Computed values

PET-OMat-S (machine-learned potential) gives HgCdSeTe (P4̄m2) a unit cell volume (8 atoms) of 267.3 Å³.
DFT (r2SCAN) predicts that Ba₃Te₂O₉ (P6₃/mmc) has a volume of the conventional unit cell of 429.8 Å³ and a number of atoms in the cell of 28.
hybrid DFT (HSE06) gives ZnPbAs2 (I-42d) a conventional cell volume (16 atoms) of 429.1 Å³.
PET-OMAD-S (machine-learned potential) gives MgYPdAg (F4̄3m) a unit cell volume (16 atoms) of 310.7 Å³ and a volume per atom of 19.42 Å³.
rev-vdW-DF2 gives LiCdI₃ (C2/m) a unit cell volume of 734.7 Å³ and a number of atoms in the cell of 20.
r2SCANh gives MgScHfTiO6 (R3) a unit cell volume (hexagonal axes) of 337.2 Å³, a number of formula units Z of 3 and a volume per atom of 11.24 Å³.
MACE-MPA-0 (machine-learned potential) predicts that Co2Si (Fm-3m) has a conventional cell volume of 148.0 Å³, a number of formula units Z of 4 and a volume per atom of 12.34 Å³.
DFT (PBEsol) predicts that NiSi (Pmmn) has a unit-cell volume of 45.20 Å³ and a number of formula units Z of 2.
DFT (r2SCAN) predicts that BeCuS₂ (P4̄m2) has a unit cell volume of 63.58 Å³ and a number of formula units Z of 1.
OFR2 gives Hf₂C (P3̄m1) a volume of the conventional unit cell of 48.48 Å³, a number of atoms in the cell of 3 and a volume per atom of 16.16 Å³.
DFT (r2SCAN) gives NaLiNb₂O₆ (R3) a unit cell volume (hexagonal axes) of 359.1 Å³ and a number of formula units Z of 3.
PET-MAD-S 1.6 (machine-learned potential) predicts that Mg2Zn5STe6 (Cm) has a unit cell volume of 795.8 Å³ and a number of atoms in the cell of 28.
DFT (r2SCAN) gives Sr₈Ag₂Zn (C2/m) a volume of the unit cell of 888.8 Å³ and a number of atoms in the cell of 22.
r2SCAN+rVV10 predicts that C₄H₃N₅ (P2₁/c) has a unit cell volume (48 atoms) of 478.1 Å³.
r2SCAN+SOC gives Ag₅Pt₂ (I4/mmm) a volume of the unit cell (14 atoms) of 231.7 Å³.
DFT (LDA) gives Mg2CuInS4 (I-42m) a unit cell volume (Z = 2) of 335.2 Å³ and a volume per atom of 20.95 Å³.
MACE-MPA-0 (machine-learned potential) gives Zn₃SSeTe (Cm) a conventional cell volume (12 atoms) of 291.2 Å³ and a volume per atom of 24.27 Å³.
MACE-MPA-0 (machine-learned potential) predicts that MgCd₂Sc₆Ga₃ (C2/m) has a conventional cell volume (24 atoms) of 494.6 Å³ and a volume per atom of 20.61 Å³.
HSE06+D3 predicts that BeSO₄ (I4̄) has a volume of the unit cell (12 atoms) of 136.2 Å³.
PBEsol+U gives Mg₂CdZnO₄ (P4̄2m) a unit-cell volume (8 atoms) of 102.7 Å³ and a volume per atom of 12.84 Å³.
DFT (PBE) predicts that Sn3Si5 (P-43m) has a conventional cell volume of 206.4 Å³, a number of atoms in the cell of 8 and a volume per atom of 25.80 Å³.
DFT (r2SCAN) gives Fe₂Te₃Se (Pm) a unit cell volume of 120.3 Å³, a number of formula units Z of 1 and a volume per atom of 20.05 Å³.
DFT (r2SCAN) predicts that RbGd₂CuTe₄ (Cmcm) has a unit cell volume (Z = 4) of 1053 Å³.
DFT (PBEsol) predicts that SrMnZnP (P4/nmm) has a unit cell volume (8 atoms) of 156.8 Å³.